Simulation summary

According to DFT (r2SCAN), orthorhombic Ir5CoFe4 in Pmmm, no. 47 has a magnetic moment of 0.00 μ_B/atom. At the r²SCAN+rVV10 level, KMnBi in P4/nmm shows a magnetic moment of 0.00 μ_B/atom. According to WC, tetragonal AlCuFe in P4/nmm, no. 129 (magnetic moments in a 90° spiral) has a magnetic moment of 0.01 μ_B/atom. According to r²SCAN+U, trigonal NpSrRbCl6 in P-31c, no. 163 has a magnetic moment of 0.44 μ_B/atom. According to DFT (r2SCAN), Sc4RhSb in P21/m has a magnetic moment of 0.31 μ_B/atom. According to DFT-PBEsol, orthorhombic Al2FeLa3O9 in Cmmm, no. 65 (ε_[010] = +0.8%, uniaxial) has a magnetic moment of 0.08 μ_B/atom. According to DFT (r2SCAN), AgCu2InF8 in I-4 has a magnetic moment of 0.17 μ_B/atom. At the DFT (r2SCAN) level, tetragonal GaTa in P4/mmm, no. 123 shows a magnetic moment of 0.00 μ_B/atom. At the DFT (r2SCAN) level, tetragonal FeCe2BaS5 in I4/mcm, no. 140 shows a magnetic moment of 0.67 μ_B/atom. At the vdW-DF-cx level, trigonal VW2Se4Te2 in P3m1, no. 156 (under biaxial strain of -3% in the (0001) plane) shows a magnetic moment of 0.10 μ_B/atom. At the DFT (r2SCAN) level, cubic GaRhFeV in F-43m, no. 216 shows a magnetic moment of 0.00 μ_B/atom. According to DFT (r2SCAN), orthorhombic PtNd in Pnma, no. 62 (remark: 4f moments left out) has a magnetic moment of 0.00 μ_B/atom. According to rVV10, orthorhombic CoCsS2 in Immm, no. 71 (ε_[001] = -3.6%, uniaxial) has a magnetic moment of 0.19 μ_B/atom. At the r²SCAN+rVV10 level, Fr2Pd3NpS6 in Fmmm shows a magnetic moment of 0.00 μ_B/atom. According to DFT (r2SCAN), tetragonal GaZn2La5 in I4/mcm, no. 140 has a magnetic moment of 0.15 μ_B/atom. At the DFT (r2SCAN) level, tetragonal RuCaO4 in I41/amd, no. 141 shows a magnetic moment of 0.00 μ_B/atom.